Simulation summary

Compound, Space group, System, Method, Calculated electronic band gap [eV], experiment
Nb2Pd8Pt, C2/m, -, r²SCAN, 0.00, -
monoclinic FeC2O4·2H2O, -, -, r2SCAN+U+rVV10, 2.03, -
Cs2PbF2Cl2, I4/mmm, -, AM05, 3.38, -
Ag2ZnF5, Cmcm, -, HSE, 0.00, -
ZnAl2GeN4, P-42m, -, DD-RSH-CAM with spin-orbit coupling, 4.52, -
matlockite-type barium chloride fluoride, -, -, r2SCAN0, 7.88, -
Gd2Pd2O7, Fd-3m, -, r²SCAN, 1.12, -
HfZr2TiO8, C222, +1.5% biaxial strain in the (010) plane, DSH, 5.64, -
Ba2Rh2Si, C2/c, -, r²SCAN, 0.00, -
VW, Fd-3m, 2 + 2 superlattice, GGA-PBEsol, 0.00, -
TaNi2Rh, Amm2, -, r²SCAN, 0.00, -
YB6 (yttrium hexaboride), Pm-3m, -, HSE12s, 0.00, -
AgZnGaTe3, P-4, -, HSE, 1.20, -
CuReO3F2, P21/m, -, r²SCAN, 0.41, -
Mg2Pt3Al (010) surface, Cmmm, 6.2 Å film, HSE, 0.00, -
Sc2InAlN4, R-3m, -, WC, 1.32, -
Ga3Al2N4P, R3m, -, HSE, 0.00, -
Cs3Rb5Te4, Pm, -, RS-DDH, 3.28, -
La6Co2Pd, P-31m, P-31m order with 67% unlike pairs, GGA-PBEsol, 0.00, -
rutile-type iridium dioxide, -, -, GGA-PBEsol, 0.00, "band gap = 0 eV (rutile, metallic, no gap)"
NbReSTe3, P3m1, -, HSE, 0.00, -
Lu2MoO6, P321, -, r2SCANh, 3.40, -
LaAuZnIn, F-43m, -, r²SCAN, 0.00, -
La3SiO2N3, Fmm2, -, HSE, 2.45, -